Calculated properties

Q: What does r2SCAN meta-GGA give for a hexagonal Sc<sub>2</sub>Ru<sub>3</sub>Si(10-13) slab [P6<sub>3</sub>/mmc]?
A: The surface energy is 2.04 J/m2.

Q: What does r2SCAN meta-GGA give for orthorhombic Ti<sub>2</sub>Rh<sub>3</sub>Ir<sub>3</sub> [Pmmm]?
A: The interband ε2 (3 eV) is 36 and the interband ε2 (5 eV) is 7.5.

Q: What does r2SCAN+rVV10 give for orthorhombic Ag<sub>2</sub>PtBr<sub>4</sub> [Cmce]?
A: The energy above hull is 41 meV/atom, the cohesive energy is 2.97 eV/atom, the density is 6.63 g/cm³ and the formation energy with spin-orbit coupling is -0.332 eV/atom.

Task: estimate the r2SCAN+U result for trigonal MnPtGeO<sub>6</sub> [P-31c] (calculated at 300 K).
Answer: lattice thermal conductivity (a) 16 W/(m K), lattice thermal conductivity (b) 16 W/(m K) and lattice thermal conductivity (c) 12 W/(m K)

Q: What does HSE06 hybrid DFT give for K2MnCl4Br2 [I4/mmm] (-1.2% biaxial strain in the (001) plane)?
A: The volume is 28.0 Å³/atom.

Task: estimate the r2SCAN meta-GGA result for Ag2Au8Sn [C2/m].
Answer: electrons per atom (filled shells, Sn 5p) 2.8 and band centre from the Fermi level (filled shells, Sn 5p) -4.46 eV

Q: What does r2SCAN meta-GGA give for tetragonal V<sub>4</sub>N<sub>3</sub> [I4/mmm]?
A: The states at the Fermi level is 0.55 per eV per atom.

Q: What does r2SCAN+rVV10 with HSE06 band edges give for the Te<sub>2</sub>O<sub>5</sub>(001)/Mg<sub>3</sub>Sb<sub>2</sub>(01-11) interface, coincidence cell 4?
A: The valence offset (film less substrate) is -2.50 eV and the conduction offset (film less substrate) is 0.320 eV.

Task: estimate the HSE06+D3 result for orthorhombic GdScO<sub>3</sub> [Pnma].
Answer: calculated least direct gap 6.26 eV

Q: What does r2SCAN+U give for tetragonal Ba<sub>2</sub>NiO<sub>4</sub> [I4/mmm]?
A: The mean interband ε2 from 800 to 2500 nm is 4.7.

Q: What does r2SCAN+rVV10 give for BaZrO<sub>3</sub>(100) on a ZrOS(100) substrate, coincidence cell 2?
A: The work of separation is 2.28 J/m², the shortest distance across is 2.09 Å and the interface dipole is -0.813 eV.

Q: What does r2SCAN+rVV10 give for Rb2U2ZrS6 [C2/m]?
A: The states at the Fermi level is 0.13 per eV per atom.

Task: estimate the r2SCAN meta-GGA result for orthorhombic Ca<sub>3</sub>RhZn<sub>2</sub> [Pnma].
Answer: resistivity times mean free path along worst axis 49.5 ×10⁻¹⁶ Ω m²

Q: What does r2SCAN meta-GGA give for migration of the B interstitial in hexagonal BeO [P6<sub>3</sub>mc] (wurtzite, q = +3) (remark: r2SCAN's barrier changed by +0.32 eV from the smaller supercell to the larger, so it may not be converged in the cell's size)?
A: The migration barrier (in all three dimensions) is 1.81 eV.

Q: What does r2SCAN+rVV10 give for tetragonal V<sub>3</sub>F<sub>14</sub> [I4/m]?
A: The density is 2.92 g/cm³, the energy above competing phases is 60 meV/atom and the cohesive energy is 4.54 eV/atom.

Task: estimate the r2SCAN shifted to the HSE06 gap result for triclinic CsH<sub>3</sub>P<sub>2</sub>O<sub>7</sub>·H<sub>2</sub>O [P-1].
Answer: refractive index at long wavelengths 1.52, electronic permittivity 2.30, refractive index at 589 nm 1.52, birefringence at long wavelengths 0.035, birefringence at 589 nm 0.036 and Abbe number 86

Q: What does PET-OMat-S (machine-learned potential) give for Ir2CoNi [I-4m2]?
A: The lowest optical phonon at the zone centre (negative if imaginary) is 136.5 cm⁻¹.

Task: estimate the r2SCAN meta-GGA result for orthorhombic PuSiPO [Pmc2<sub>1</sub>].
Answer: largest spin moment within a sphere 4.78 μB and best other order less best altermagnet -58 meV per magnetic atom

Q: What does r2SCAN meta-GGA give for LaNb7O19 [P321]?
A: The energy above hull is 0.0 meV/atom, the cohesive energy is 6.82 eV/atom and the density is 5.33 g/cm³.

Task: estimate the r2SCAN meta-GGA result for a-W<sub>62</sub>Ni<sub>38</sub> (remark: a learned potential made the glass).
Answer: density 16.093 g/cm³, mean coordination 12.467, mean bond length 2.722 Å and formation energy 0.256 eV/atom

Task: estimate the HSE06 with spin–orbit coupling result for electrons in Sn6SiO8 [P63mc].
Answer: highest power factor over relaxation time (300 K) 11 ×10¹⁰ W/(m K² s), highest power factor over relaxation time (600 K) 28 ×10¹⁰ W/(m K² s) and highest power factor over relaxation time (900 K) 39 ×10¹⁰ W/(m K² s)

Task: estimate the r2SCAN+rVV10 result for monoclinic SrTeSe<sub>2</sub> [Pm].
Answer: hole mass (at 17° from the normal to the ab plane) 0.40 m_e, hole mass (along b) 0.41 m_e and hole mass (at 17° from a) 1.8 m_e

Q: What does r2SCAN+U give for CaFe3Ti4O12 [Im-3]?
A: The field gradient Vzz (Ca) is 0.00 ×10²¹ V/m², the field gradient Vzz (Fe) is -18.3 ×10²¹ V/m², the field gradient's asymmetry (Fe) is 0.55, the field gradient Vzz (Ti) is -0.33 ×10²¹ V/m², the field gradient's asymmetry (Ti) is 0.00 and the quadrupole coupling size (Ti) is 1.96 MHz.

Task: estimate the DFT (PBEsol) result for orthorhombic Cr<sub>5</sub>Si [Cmmm].
Answer: density 7.15 g/cm³, energy above competing phases 69 meV/atom and states at Fermi level 0.41 per eV per atom